DFT-r2SCAN predicts that IrSnAuSe3 (Cmcm) has an energy above hull of 116 meV/atom, a cohesive energy of 3.84 eV/atom, a states at Fermi level of 0.42 per eV per atom, an unenhanced Sommerfeld coefficient of 6.00 mJ/(mol K²), a density of 8.87 g/cm³ and a formation energy with spin-orbit coupling of -0.268 eV/atom. DFT-r2SCAN gives HoP (Fm-3m) an energy above hull of 0.0 meV/atom, a states at Fermi level of 0.08 per eV per atom, an unenhanced Sommerfeld coefficient of 0.38 mJ/(mol K²) and a density of 7.28 g/cm³. Experimentally, HoP (Fm-3m) has a density of 7.304 g/cm³ (X-ray). DFT-r2SCAN predicts that Al5Pd2Hf (I4/mmm) has an energy above hull of 8 meV/atom, a cohesive energy of 4.75 eV/atom, a states at Fermi level of 0.19 per eV per atom, an unenhanced Sommerfeld coefficient of 3.52 mJ/(mol K²), a density of 7.01 g/cm³ and a formation energy with spin-orbit coupling of -0.684 eV/atom. DFT-r2SCAN predicts that Sc3Pd4Al4 (Immm) has an energy above hull of 90 meV/atom, a cohesive energy of 4.71 eV/atom, a states at Fermi level of 0.71 per eV per atom, an unenhanced Sommerfeld coefficient of 18.3 mJ/(mol K²) and a density of 5.78 g/cm³. r2SCAN+rVV10 predicts that In4CdSb4S (R3m) has an energy above hull of 36 meV/atom, a cohesive energy of 2.90 eV/atom, a states at Fermi level of 0.002 per eV per atom, an unenhanced Sommerfeld coefficient of 0.05 mJ/(mol K²), a density of 5.51 g/cm³ and a formation energy with spin-orbit coupling of -0.283 eV/atom. DFT-r2SCAN predicts that AgRh3La2As4 (P-4m2) has an energy above hull of 57 meV/atom, a cohesive energy of 4.81 eV/atom, a states at Fermi level of 0.47 per eV per atom, an unenhanced Sommerfeld coefficient of 11.1 mJ/(mol K²) and a density of 8.56 g/cm³. DFT-r2SCAN predicts that Mg4Al5 (P63/mmc) has an energy above hull of 88 meV/atom, a cohesive energy of 2.68 eV/atom, a states at Fermi level of 0.41 per eV per atom, an unenhanced Sommerfeld coefficient of 8.73 mJ/(mol K²) and a density of 2.06 g/cm³. DFT-r2SCAN gives YSc2Fe (P21/m) an energy above hull of 142 meV/atom, a cohesive energy of 4.13 eV/atom, a states at Fermi level of 0.77 per eV per atom, an unenhanced Sommerfeld coefficient of 7.24 mJ/(mol K²) and a density of 4.21 g/cm³.